| Crystal | Space group | Case | Theory | Remark | Result |
|---|---|---|---|---|---|
| Na14Cd2O9 | P-3 | - | r²SCAN | - | Na RMS displacement per axis at 298 K 0.114 angstrom; Cd RMS displacement per axis at 298 K 0.091 angstrom; O RMS displacement per axis at 298 K 0.099 angstrom |
| tetragonal NiBa₂N₂ | I4/mmm | - | r²SCAN | - | total magnetic moment per atom 0.00 μB per atom |
| orthorhombic CsCrI₃ (caesium chromium triiodide) | Pbcn | - | r2SCAN+U+rVV10 | - | avg. Bader vol. (Cs) 40.5 Å³; avg. Bader vol. (Cr) 13.5 Å³; avg. Bader vol. (I) 47.2 Å³ |
| hexagonal UCeH₂I₄ | P6̄m2 | - | r2SCAN+rVV10 | - | average volume per atom 28.7 Å³/atom |
| Na2SiMoN4 | I-4 | +1.5% biaxial strain in the (001) plane | AM05 | - | average electron effective mass 1.82 mₑ |
| fcc Al (110)/hexagonal GaN (112̄0) interface, coincidence cell 2 | - | - | r2SCAN+rVV10 | - | minimum atom–atom distance between film and substrate 1.87 angstrom; interface dipole -0.393 eV |
| cubic Sr₃GeO₅ | P4̄3m | - | r2SCAN+rVV10 | - | average volume per atom 16.5 Å³/atom |
| cubic Al₄SrBa | F4̄3m | - | r²SCAN | - | reflectance at a wavelength of 450 nm 57 %; reflectance at a wavelength of 550 nm 57 %; reflectance at a wavelength of 633 nm 65 %; reflectance at a wavelength of 650 nm 65 % |
| monoclinic Ga₃InTeSe₂S | Cm | - | r2SCAN+D3(BJ) | - | average electron effective mass 0.20 mₑ |
| rhombohedral W₂Ag₃Na₃O₆F₆ | R3̄ | sodium monovacancy, 3a position with (x, y, z) = (0, 0, 0) | r2SCAN with HSE06 band edges | further charges may be stable | ZPL position for electron capture by a center of charge 0 2.86 eV; reorganization energy for electron capture by the q = 0 defect 0.68 eV; mean phonon energy of the q → q − 1 electron-capture transition with q = 0 63 meV; classical electron capture barrier ΔE_b (initial charge 0) 1.74 eV; PL peak position for radiative electron capture by the 0 charge state 2.18 eV; PL band width W(300 K) for electron capture by the 0 state 0.53 eV |
| tetragonal BiPd₅Se₂ | I4/mmm | - | r2SCAN+rVV10 | metallic, and in good metals electrons carry most of the heat | electronic thermal conductivity at 300 K from the Wiedemann–Franz law (r2SCAN) 18 W/m·K; Pugh ratio (K/G) 2.51; compressional wave velocity 2.75 km s⁻¹; transverse acoustic velocity 1.40 km s⁻¹; average speed of sound 1.57 km s⁻¹; T_Debye 176 K; theoretical minimum κ_L 0.44 W/m·K |
| (112̄)-oriented monoclinic CsNbP₂O₈ surface | C2/m | 2 O termination above O, from the bulk band edges | HSE | - | conduction band minimum below the vacuum level 4.75 eV |